## monoclinic Sn2OF5 in C2/m
r2SCAN results
CV at 50 K: 42.4 J/(mol K)
CV at 100 K: 90.4 J/(mol K)
CV at 200 K: 140.8 J/(mol K)
CV at 298 K: 165.6 J/(mol K)
CV at 600 K: 189.6 J/(mol K)
CV at 1000 K: 196.0 J/(mol K)

## Cu3Cr2O8 in P-1
r²SCAN+U results
energy above the convex hull: 50 meV atom⁻¹
density of states at the Fermi level: 0.21 per eV per atom
unrenormalised electronic heat capacity coefficient: 6.4 mJ/(mol K²)
D_calc: 4.60 g/cm^3

## amorphous Cu59B21Pd13Zr7
r2SCAN results
remark: a learned potential made the glass
density of states at the Fermi level: 0.34 per eV per atom
band-structure Sommerfeld coefficient γ_band: 0.95 ×10⁻⁴ k_B/K per atom

## Nb2W5 in R-3m, -2% biaxial strain in the (11-20) plane
PBEsol+DMFT results
linear specific heat coefficient γ: 7.119 mJ/(mol K²)

## cubic AlCo2Ru in Fm-3m, (110) facet, thickness t = 8.2 Å
PBEsol+DMFT results
linear specific heat coefficient γ: 84.92 mJ/(mol K²)

## orthorhombic Cd4CuNiLa2 in Amm2
r2SCAN results
energy above the convex hull: 2 meV atom⁻¹
cohesive energy: 2.93 eV atom⁻¹
density of states at the Fermi level: 0.35 per eV per atom
unrenormalised electronic heat capacity coefficient: 6.64 mJ/(mol K²)
D_calc: 8.01 g/cm^3

## Pd2Cu2Au7 in Immm
r2SCAN results
energy above the convex hull: 79 meV atom⁻¹
cohesive energy: 3.64 eV atom⁻¹
density of states at the Fermi level: 0.31 per eV per atom
unrenormalised electronic heat capacity coefficient: 8.1 mJ/(mol K²)
D_calc: 15.6 g/cm^3
spin-orbit-corrected formation energy per atom: -0.012 eV atom⁻¹

## orthorhombic ZnNi2Co in Pmmm
r2SCAN results
energy above the convex hull: 72 meV atom⁻¹
cohesive energy: 3.94 eV atom⁻¹
density of states at the Fermi level: 0.72 per eV per atom
unrenormalised electronic heat capacity coefficient: 6.76 mJ/(mol K²)
D_calc: 8.97 g/cm^3

## D019 Fe3Sn in P63/mmc, +1% uniaxial strain along [1-100]
PBEsol+DMFT results
linear specific heat coefficient γ: 193.04 mJ/(mol K²)

## cubic SnInV6 in Pm-3
r2SCAN results
energy above the convex hull: 26 meV atom⁻¹
cohesive energy: 4.28 eV atom⁻¹
density of states at the Fermi level: 0.86 per eV per atom
unrenormalised electronic heat capacity coefficient: 16.16 mJ/(mol K²)
D_calc: 7.01 g/cm^3
spin-orbit-corrected formation energy per atom: -0.068 eV atom⁻¹

## LaAgOTe in P4/nmm, element: Ag
r²SCAN, harmonic, at constant volume results
r2SCAN harmonic phonon heat capacity at 298 K: 93.2 J/(mol K)

## cubic barium selenide (BaSe) in Pm-3m
r²SCAN+rVV10 results
CV at 50 K: 29.2 J/(mol K)
CV at 100 K: 42.8 J/(mol K)
CV at 200 K: 48.0 J/(mol K)
CV at 298 K: 49.0 J/(mol K)
CV at 600 K: 49.6 J/(mol K)
CV at 1000 K: 49.8 J/(mol K)

## SrCuAl2Si in I4mm
r2SCAN results
energy above the convex hull: 0.0 meV atom⁻¹
cohesive energy: 3.91 eV atom⁻¹
density of states at the Fermi level: 0.24 per eV per atom
unrenormalised electronic heat capacity coefficient: 2.80 mJ/(mol K²)
D_calc: 4.07 g/cm^3

## trigonal Ta3Te2S4 in P3m1
r²SCAN+rVV10 results
energy above the convex hull: 118 meV atom⁻¹
cohesive energy: 5.58 eV atom⁻¹
density of states at the Fermi level: 0.62 per eV per atom
unrenormalised electronic heat capacity coefficient: 13.05 mJ/(mol K²)
D_calc: 7.66 g/cm^3
spin-orbit-corrected formation energy per atom: -0.876 eV atom⁻¹

## orthorhombic La4C2Cl5 in Immm
r²SCAN+rVV10 results
energy above the convex hull: 0.0 meV atom⁻¹
cohesive energy: 5.57 eV atom⁻¹
density of states at the Fermi level: 0.19 per eV per atom
unrenormalised electronic heat capacity coefficient: 4.8 mJ/(mol K²)
D_calc: 4.67 g/cm^3

## rhombohedral Rh7Ba3B2 in R-3m
r2SCAN results
energy above the convex hull: 0.0 meV atom⁻¹
cohesive energy: 5.07 eV atom⁻¹
density of states at the Fermi level: 0.52 per eV per atom
unrenormalised electronic heat capacity coefficient: 14.8 mJ/(mol K²)
D_calc: 9.14 g/cm^3

## CaMgNiH4 in P213
r2SCAN results
CV at 50 K: 18.2 J/(mol K)
CV at 100 K: 44.1 J/(mol K)
CV at 200 K: 77.0 J/(mol K)
CV at 298 K: 99.4 J/(mol K)
CV at 600 K: 137.2 J/(mol K)
CV at 1000 K: 156.8 J/(mol K)

## tetragonal CuAg3I4 in I-42m
r²SCAN+rVV10 results
CV at 50 K: 124.0 J/(mol K)
CV at 100 K: 172.8 J/(mol K)
CV at 200 K: 192.0 J/(mol K)
CV at 298 K: 196.0 J/(mol K)
CV at 600 K: 198.4 J/(mol K)
CV at 1000 K: 199.2 J/(mol K)

## rhombohedral NbThC2 in R-3m
PET-MAD, harmonic, at constant volume, on a structure that the potential relaxed and DFT didn't results
harmonic heat capacity at 298 K by a learned potential: 81.2 J/(mol K)

## triclinic ScMn2Na5F12 in P-1
a learned potential, harmonic, on a structure that the potential relaxed and DFT didn't results
ω_upper/ω_lower of the lowest phonon gap (MLIP, 1 if none): 1
vibrational zero-point energy calculated with a machine learning force field: 45.0 meV atom⁻¹
MLIP vibrational entropy S_vib at 298 K: 530 J/(mol K)

## tetragonal NiIr2Cr in I-4m2
PBEsol+DMFT results
linear specific heat coefficient γ: 24.908 mJ/(mol K²)

## Sc3Ni2Ir in P4/mmm
r2SCAN results
energy above the convex hull: 18 meV atom⁻¹
cohesive energy: 5.44 eV atom⁻¹
density of states at the Fermi level: 0.53 per eV per atom
unrenormalised electronic heat capacity coefficient: 7.50 mJ/(mol K²)
D_calc: 7.72 g/cm^3
spin-orbit-corrected formation energy per atom: -0.682 eV atom⁻¹

## tetragonal FeCo2B2 in P4/mbm
PBEsol+DMFT results
linear specific heat coefficient γ: 26.120 mJ/(mol K²)

## tetragonal FeAcPH in P4/nmm
r2SCAN results
energy above the convex hull: 43 meV atom⁻¹
cohesive energy: 4.33 eV atom⁻¹
density of states at the Fermi level: 0.10 per eV per atom
unrenormalised electronic heat capacity coefficient: 0.96 mJ/(mol K²)
D_calc: 7.50 g/cm^3
spin-orbit-corrected formation energy per atom: -0.856 eV atom⁻¹